DFT results

compound & space group & theory & result \\
\hline
MoBO4 & I41/amd, No. 141 & r2SCAN & conventional cell volume 211.9 Å³; number of formula units Z 4 \\
TiW2Si3 & Cm, No. 8 & r2SCAN & unit-cell volume 174.5 Å³; number of atoms in the cell 12; volume per atom 14.54 Å³ \\
RhGaLi2O4 & P2/m, No. 10 & PBEsol & unit cell volume (8 atoms) 72.70 Å³ \\
Ca2AuSb & Fm-3m & r2SCAN+rVV10 & volume of the unit cell (16 atoms) 412.8 Å³ \\